Computed values

Q: What does r2SCAN+rVV10 with HSE06 band edges give for P63/mmc Tb(0001) on P41212 MgAs4(100) (remark: this method failed a lab check: a barrier's change between two metals on one substrate; 4f levels left out)?
A: The electron barrier is 0.68 eV and the hole barrier is 0.73 eV.

Task: estimate the r2SCAN result for a neutral vacancy on the Pb sublattice (V_Pb) (site 1 of 4) in Pb3SSe2 (P-1) (24-atom supercell).
Answer: mean outward shift of the defect site's first shell of neighbours 0.124 Å and largest shift of a host atom 0.212 Å

Q: What does r2SCAN give for AlTaO4 (I41md)?
A: The net magnetic moment is 0.00 μB per atom.

Q: What does r2SCAN give for V2WRu3 (P4/mmm)?
A: The field gradient Vzz (V) is 1.68 ×10²¹ V/m², the field gradient's asymmetry (V) is 0.00, the quadrupole coupling size (V) is 2.12 MHz, the highest NQR line (V) is 0.454 MHz, the field gradient Vzz (W) is 0.79 ×10²¹ V/m² and the field gradient's asymmetry (W) is 0.00.